DFT results

When CsF12Ga3Rb2 in #166 is calculated with r²SCAN, the electron DOS effective mass is 0.55 m0, the conduction band effective density of states Nc at 300 K is 1e+19 cm^-3, the energy offset of the second conduction band from the first is 3.00 eV, the effective mass of a hole (m*h) is 12 m0, the density of states effective mass of holes is 21 m0 and the effective valence band density of states (300 K) is 2.3e+21 cm^-3.
We ran r²SCAN on AlGa2S6Sc in #15 and found that its electron DOS effective mass is 2.0 m0, its conduction band effective density of states Nc at 300 K is 7.2e+19 cm^-3, its energy offset of the second conduction band from the first is 0.08 eV, its effective mass of a hole (m*h) is 1.2 m0, its density of states effective mass of holes is 2.0 m0 and its effective valence band density of states (300 K) is 7.1e+19 cm^-3.
We ran r2SCAN+rVV10 on BiCl6CuTl2 in #107 and found that its electron DOS effective mass is 1.0 m0, its conduction band effective density of states Nc at 300 K is 2.6e+19 cm^-3, its energy offset of the second conduction band from the first is 1.10 eV, its effective mass of a hole (m*h) is 0.57 m0, its density of states effective mass of holes is 1.4 m0 and its effective valence band density of states (300 K) is 4.2e+19 cm^-3.
We ran r²SCAN on CaCu2La2O6 in #139 and found that its electron DOS effective mass is 4.0 m0, its conduction band effective density of states Nc at 300 K is 2e+20 cm^-3, its CB1–CB2 separation within the CBM spin channel is 0.00 eV, its effective mass of a hole (m*h) is 0.55 m0, its density of states effective mass of holes is 3.1 m0 and its effective valence band density of states (300 K) is 1.4e+20 cm^-3.
When AgBi3O6 in #10 is calculated with r²SCAN, the electron DOS effective mass is 2.3 m0, the conduction band effective density of states Nc at 300 K is 8.6e+19 cm^-3, the energy offset of the second conduction band from the first is 2.78 eV, the effective mass of a hole (m*h) is 3.2 m0, the density of states effective mass of holes is 6.0 m0 and the effective valence band density of states (300 K) is 3.7e+20 cm^-3.
When Ir2O9PdSr4 in #1 is calculated with r²SCAN, the electron DOS effective mass is 17 m0, the conduction band effective density of states Nc at 300 K is 1.7e+21 cm^-3, the energy offset of the second conduction band from the first is 0.00 eV, the effective mass of a hole (m*h) is 12 m0, the density of states effective mass of holes is 8.4 m0 and the effective valence band density of states (300 K) is 6.1e+20 cm^-3.
When CrVO4 (chromium(III) vanadate) in #74 is calculated with r2SCAN+U, the electron DOS effective mass is 3.1 m0, the conduction band effective density of states Nc at 300 K is 1.4e+20 cm^-3, the CB1–CB2 separation within the CBM spin channel is 0.00 eV, the effective mass of a hole (m*h) is 1.7 m0, the density of states effective mass of holes is 1.9 m0 and the effective valence band density of states (300 K) is 6.6e+19 cm^-3.
We ran r²SCAN on Rb6MgO4 in P63mc and found that its electron DOS effective mass is 0.51 m0, its conduction band effective density of states Nc at 300 K is 9e+18 cm^-3, its energy offset of the second conduction band from the first is 1.24 eV, its effective mass of a hole (m*h) is 3.8 m0, its density of states effective mass of holes is 3.5 m0 and its effective valence band density of states (300 K) is 1.6e+20 cm^-3.
We ran r2SCAN+rVV10 on Ba4P3 in #55 and found that its electron DOS effective mass is 0.87 m0, its conduction band effective density of states Nc at 300 K is 2.1e+19 cm^-3, its energy offset of the second conduction band from the first is 0.16 eV, its effective mass of a hole (m*h) is 1.2 m0, its density of states effective mass of holes is 1.1 m0 and its effective valence band density of states (300 K) is 3e+19 cm^-3.
When CoO6Pd2 in #162 is calculated with r2SCAN+U+rVV10, the electron DOS effective mass is 3.8 m0, the conduction band effective density of states Nc at 300 K is 1.9e+20 cm^-3, the CB1–CB2 separation within the CBM spin channel is 0.00 eV, the effective mass of a hole (m*h) is 3.1 m0, the density of states effective mass of holes is 7.3 m0 and the effective valence band density of states (300 K) is 4.9e+20 cm^-3.
When C15H8F2O in #31 is calculated with r2SCAN+rVV10, the electron DOS effective mass is 12 m0, the conduction band effective density of states Nc at 300 K is 1e+21 cm^-3, the energy offset of the second conduction band from the first is 0.00 eV, the density of states effective mass of holes is 20 m0, the effective valence band density of states (300 K) is 2.2e+21 cm^-3 and the VB1–VB2 splitting is 0.00 eV.
We ran r2SCAN+rVV10 on NaOsH2Cl8 in C2/m and found that its electron DOS effective mass is 5.7 m0, its conduction band effective density of states Nc at 300 K is 3.4e+20 cm^-3, its CB1–CB2 separation within the CBM spin channel is 0.10 eV, its effective mass of a hole (m*h) is 1.9 m0, its density of states effective mass of holes is 3.0 m0 and its effective valence band density of states (300 K) is 1.3e+20 cm^-3.
We ran r2SCAN+rVV10 on CsH (caesium hydride) in #221 and found that its electron DOS effective mass is 1.2 m0, its conduction band effective density of states Nc at 300 K is 3.3e+19 cm^-3, its energy offset of the second conduction band from the first is 0.00 eV, its effective mass of a hole (m*h) is 0.54 m0, its density of states effective mass of holes is 0.51 m0 and its effective valence band density of states (300 K) is 9.2e+18 cm^-3.
When GeLaSe3 in #14 is calculated with r2SCAN+rVV10, the electron DOS effective mass is 0.97 m0, the conduction band effective density of states Nc at 300 K is 2.4e+19 cm^-3, the energy offset of the second conduction band from the first is 0.27 eV, the effective mass of a hole (m*h) is 0.99 m0, the density of states effective mass of holes is 1.1 m0 and the effective valence band density of states (300 K) is 2.7e+19 cm^-3.
When monoclinic iron(III) arsenate is calculated with r2SCAN+U, the electron DOS effective mass is 27 m0, the conduction band effective density of states Nc at 300 K is 3.5e+21 cm^-3, the CB1–CB2 separation within the CBM spin channel is 0.00 eV, the effective mass of a hole (m*h) is 4.4 m0, the density of states effective mass of holes is 5.2 m0 and the effective valence band density of states (300 K) is 3e+20 cm^-3.
We ran r2SCAN+rVV10 on Br9O4Pb8Tl in #85 and found that its electron DOS effective mass is 1.7 m0, its conduction band effective density of states Nc at 300 K is 5.6e+19 cm^-3, its energy offset of the second conduction band from the first is 0.00 eV, its effective mass of a hole (m*h) is 3.6 m0, its density of states effective mass of holes is 3.8 m0 and its effective valence band density of states (300 K) is 1.9e+20 cm^-3.
When Cs2CrCl6 in P63mc is calculated with r2SCAN+U+rVV10, the electron DOS effective mass is 4.2 m0, the conduction band effective density of states Nc at 300 K is 2.2e+20 cm^-3, the CB1–CB2 separation within the CBM spin channel is 0.00 eV, the energy separation to the opposite-spin conduction band minimum is 1.94 eV, the effective mass of a hole (m*h) is 4.9 m0 and the density of states effective mass of holes is 6.1 m0.
When LuO7Rb3Si2 in #194 is calculated with r²SCAN, the electron DOS effective mass is 0.54 m0, the conduction band effective density of states Nc at 300 K is 1e+19 cm^-3, the energy offset of the second conduction band from the first is 0.55 eV, the effective mass of a hole (m*h) is 3.1 m0, the density of states effective mass of holes is 4.6 m0 and the effective valence band density of states (300 K) is 2.5e+20 cm^-3.
We ran r2SCAN+rVV10 on As4CdMgSn2 in #82 and found that its electron DOS effective mass is 0.053 m0, its conduction band effective density of states Nc at 300 K is 3.1e+17 cm^-3, its energy offset of the second conduction band from the first is 1.09 eV, its effective mass of a hole (m*h) is 0.45 m0, its density of states effective mass of holes is 0.68 m0 and its effective valence band density of states (300 K) is 1.4e+19 cm^-3.
When K4Se4Sn in #62 is calculated with r2SCAN+rVV10, the electron DOS effective mass is 0.39 m0, the conduction band effective density of states Nc at 300 K is 6e+18 cm^-3, the energy offset of the second conduction band from the first is 0.35 eV, the effective mass of a hole (m*h) is 3.2 m0, the density of states effective mass of holes is 3.8 m0 and the effective valence band density of states (300 K) is 1.9e+20 cm^-3.
When AgF6Hf in #225 is calculated with r²SCAN, the electron DOS effective mass is 1.1 m0, the conduction band effective density of states Nc at 300 K is 2.9e+19 cm^-3, the effective mass of a hole (m*h) is 1.3 m0, the density of states effective mass of holes is 4.2 m0, the effective valence band density of states (300 K) is 2.1e+20 cm^-3 and the separation of the two highest valence bands in the VBM spin channel is 1.18 eV.
We ran r²SCAN on Ba2C6MgN6O6 in #148 and found that its electron DOS effective mass is 4.1 m0, its conduction band effective density of states Nc at 300 K is 2e+20 cm^-3, its energy offset of the second conduction band from the first is 0.17 eV, its effective mass of a hole (m*h) is 9.8 m0, its density of states effective mass of holes is 15 m0 and its effective valence band density of states (300 K) is 1.4e+21 cm^-3.
We ran r2SCAN+rVV10 on Br6ClNp in #12 and found that its electron DOS effective mass is 17 m0, its conduction band effective density of states Nc at 300 K is 1.8e+21 cm^-3, its CB1–CB2 separation within the CBM spin channel is 0.00 eV, its effective mass of a hole (m*h) is 4.3 m0, its density of states effective mass of holes is 5.7 m0 and its effective valence band density of states (300 K) is 3.4e+20 cm^-3.
When Br8CaNa3Rb3 in #166 is calculated with r2SCAN+rVV10, the electron DOS effective mass is 0.38 m0, the conduction band effective density of states Nc at 300 K is 5.9e+18 cm^-3, the energy offset of the second conduction band from the first is 0.83 eV, the effective mass of a hole (m*h) is 3.6 m0, the density of states effective mass of holes is 5.8 m0 and the effective valence band density of states (300 K) is 3.5e+20 cm^-3.